Compound & Space group & Method & Remark & Result \\
\hline
RbTl$_2$InBr$_4$ & P2/m, #10 & PET-MAD-S 1.6 (machine-learned potential) & - & volume of the conventional unit cell 303.7 Å³; number of formula units Z 1; volume per atom 37.96 Å³ \\
Fe$_7$Pd$_2$ & P$\bar{3}$m1, #164 & DFT (PBEsol) & - & volume of the conventional unit cell 110.0 Å³; number of atoms in the cell 9; volume per atom 12.22 Å³ \\
KNa$_2$FeH$_6$ & P$\bar{1}$, #2 & r2SCAN meta-GGA & - & volume of the conventional unit cell (10 atoms) 118.9 Å³; volume per atom 11.89 Å³ \\
Be$_2$Br$_3$Cl & P1, #1 & DFT-LDA & - & volume of the conventional unit cell 140.9 Å³; number of formula units Z 1; volume per atom 23.48 Å³ \\
Li2Al2Si & Fdd2 & r2SCAN meta-GGA & - & volume of the conventional unit cell 698.0 Å³; number of atoms in the cell 40; volume per atom 17.45 Å³ \\
CsKAgGaCl6 & P42/mmc & PET-OMat-S (machine-learned potential) & - & volume of the conventional unit cell (Z = 2) 562.8 Å³ \\
Fe2Sb3 & R-3c & SevenNet-0 (machine-learned potential) & doubtful: it relaxed to a cell whose proportions differ from the given one's by over 8% & volume of the conventional unit cell (hexagonal axes) 594.5 Å³; number of atoms in the cell 30 \\
TaTiNi$_2$ & P4/mmm, #123 & DFT (PBEsol) & - & volume of the conventional unit cell (Z = 1) 54.36 Å³ \\
BaLaCuS2Se & Cmcm & r2SCAN meta-GGA & - & volume of the conventional unit cell (24 atoms) 642.3 Å³ \\
monoclinic silicon arsenide & C2/m, #12 & rVV10 & - & volume of the conventional unit cell 559.7 Å³; number of atoms in the cell 24 \\
SrOsF6 & R-3 & HSE06 hybrid DFT & - & volume of the conventional unit cell (hexagonal axes) 324.9 Å³; number of formula units Z 3; volume per atom 13.54 Å³ \\
K3ZrS3 & C2/m & r2SCAN+rVV10 & - & volume of the conventional unit cell (Z = 4) 844.5 Å³; volume per atom 30.16 Å³ \\
ordered Cd$_{0.2}$Zn$_{0.8}$Te & R3m, #160 & PET-OMAD-S (machine-learned potential) & - & volume of the conventional unit cell (hexagonal axes, 30 atoms) 876.0 Å³ \\
Bi$_2$AlO$_5$ & P$\bar{1}$, #2 & r2SCAN+rVV10 & - & volume of the conventional unit cell (64 atoms) 835.8 Å³; volume per atom 13.06 Å³ \\
K$_2$AgZnBr$_5$ & Cmc2$_1$, #36 & r2SCAN+rVV10 & - & volume of the conventional unit cell 1045 Å³; number of formula units Z 4; volume per atom 29.04 Å³ \\
Li$_4$TiSe$_4$ & I$\bar{4}$2m, #121 & r2SCAN meta-GGA & - & volume of the conventional unit cell (Z = 2) 423.9 Å³; volume per atom 23.55 Å³ \\